Compound	Symmetry	Case	Method	Seebeck coefficient with 10¹⁹ holes per cm³ at 900 K from the bands alone [μV/K]	Conductivity mass with 10¹⁹ holes per cm³ at 900 K [mₑ]	Complexity factor with 10¹⁹ holes per cm³ at 900 K	Peak power factor with holes at 900 K for 10 fs [μW/(cm K²)]	Peak power factor with holes at 900 K for 10 fs along the best axis [μW/(cm K²)]	Ratio of the best axis's peak power factor with holes at 900 K to the worst axis's at that doping
Zr2Ni2InBi	I-42d, No. 122	temperature: 900, bands: hse06, doping: 19	Boltzmann transport at a constant relaxation time (r2SCAN's bands fitted to HSE06's, with spin-orbit coupling)	8	1.19	2.7	55.1	67.6	2.2